First-principles data

[r2SCAN+SOC] ZnSnF6 (space group R-3): conventional cell volume (hexagonal axes) = 268.6 Å³, number of formula units Z = 3, volume per atom = 11.19 Å³
[r2SCAN+D4] GeSb₄Se₄ (space group P-3m1): conventional cell volume = 247.8 Å³, number of atoms in the cell = 9
[r²SCAN] Mg₂Pd₄Ga₃ (space group C2/m): conventional cell volume (Z = 2) = 280.6 Å³
[r2SCAN+rVV10] CsCaCl₃ (space group P6₃/mmc): conventional cell volume (20 atoms) = 632.0 Å³
[LDA] MgCdGe2As4 (space group I-4): conventional cell volume = 393.6 Å³, number of atoms in the cell = 16
[PET-MAD-S 1.6 (machine-learned potential)] CaLaCuSSe₂ (space group Cmcm): conventional cell volume = 576.8 Å³, number of formula units Z = 4
[PBEsol] Cu₂ZnSiS₄ (space group Pmn2₁): conventional cell volume (16 atoms) = 280.6 Å³
[r²SCAN] Si₄SnGe₃ (space group P-43m): conventional cell volume = 182.0 Å³, number of formula units Z = 1
[PBEsol] Pt2Ga3 (space group P-3m1): conventional cell volume = 81.74 Å³, number of formula units Z = 1
[r2SCAN+rVV10] K₃SbS₄ (space group Cmc2₁): conventional cell volume = 908.2 Å³, number of formula units Z = 4
[PBE] Li₅Al₄ (space group P-3m1): conventional cell volume (Z = 1) = 144.3 Å³
[HSE06] La₂SeS₂ (space group Pnma): conventional cell volume (Z = 4) = 519.6 Å³
[CHGNet 0.3.0 (machine-learned potential)] VMoO₅ (space group I4mm): conventional cell volume = 242.4 Å³, number of atoms in the cell = 14
[HSE06] CsVCl6 (space group C2/m): conventional cell volume = 533.2 Å³, number of formula units Z = 2
[r2SCAN+rVV10] CPO₂NF₂ (space group I-4): conventional cell volume = 772.2 Å³, number of formula units Z = 8
[BLYP+D3] Na2MgSnS4 (space group I-42m): conventional cell volume = 372.9 Å³, number of formula units Z = 2, volume per atom = 23.31 Å³
[r²SCAN] Hf₂InC MAX phase: conventional cell volume (8 atoms) = 140.2 Å³
[r²SCAN] NiPd₂Sn₆ (space group P-3m1): conventional cell volume (9 atoms) = 196.6 Å³
[r2SCAN+rVV10] RhTe₃ (space group Im-3): conventional cell volume (Z = 8) = 876.5 Å³, volume per atom = 27.39 Å³
[r²SCAN] Mo6C5 (space group P63/mmc): conventional cell volume = 240.2 Å³, number of formula units Z = 2, volume per atom = 10.92 Å³
[rev-vdW-DF2] TiMo₂NbTe₃Se₅ (space group Pm): conventional cell volume (Z = 1) = 274.9 Å³
[r2SCAN+U] BiFeO3 (space group P63/mmc): conventional cell volume (Z = 2) = 136.5 Å³, volume per atom = 13.65 Å³
[r2SCAN+rVV10] NaPb4S5 (space group Immm): conventional cell volume (20 atoms) = 497.4 Å³, volume per atom = 24.87 Å³
[r2SCAN+U] SrCo₂O₄ (space group Pmmn): conventional cell volume (Z = 4) = 321.4 Å³